| Formula | Symmetry | Case | Method | Entropy at 298.15 K [J/(mol K)] | expt. |
|---|---|---|---|---|---|
| ScCaSe2 | P4/mmm | - | r2SCAN | 136.60 | - |
| NbTiCN | P4/mmm | - | PBEsol | 65.24 | - |
| RuMoHf2 | P4/mmm | - | r2SCAN | 146.92 | - |
| silver indium sulfide (AgInS2) | P3m1 | - | PET-OMAD-S (machine-learned potential) | 154.72 | - |
| PbFCl-type lanthanum fluorosulfide (LaSF) | - | - | PET-OMAD-S (machine-learned potential) | 98.94 | - |
| MgPb2S2Se | I4/mmm | - | PBEsol | 246.24 | - |
| WC-type niobium nitride (NbN) | - | at 5 GPa | PET-OMAD-S (machine-learned potential) | 29.88 | NbN (phase not stated) at ambient pressure: standard entropy = 34.5 J/(mol K) (298 K) |
| 3R-copper gallium oxide (CuGaO2) | - | - | PET-OMAD-S (machine-learned potential) | 85.76 | standard entropy = 83.3 J/(mol K) (298 K) |